Calculated properties

According to DFT (r2SCAN), CsKCrF6 (P63mc) (remark: another spin order may be lower) has a net moment of 2.00 μB/formula unit.
According to DFT (r2SCAN), ZrCoNiIn (#216) has a magnetic moment of 1.98 μB/formula unit.
According to DFT-PBEsol, MgYCo3Cu (R3m) (remark: another spin order may be lower) has a total magnetic moment per formula unit of 3.11 μB.
At the DFT-PBEsol level, Co2Cu (#10) (remark: another spin order may be lower) shows a magnetic moment of 3.23 μB/formula unit.
At the vdW-DF-C09 level, Fe2Pt3Ni (#123) shows a magnetic moment per formula unit of 7.35 μB.
At the DFT (r2SCAN) level, PaGe2 (Cmcm) shows a total spin moment per formula unit of 0.00 μB.
According to r2SCAN+rVV10, Y5Sb2Te2 (#64) has a net magnetic moment of 0.84 μB/formula unit.
At the DFT (r2SCAN) level, CuInSnS4 (#74) shows a net magnetic moment of 0.00 μB/formula unit.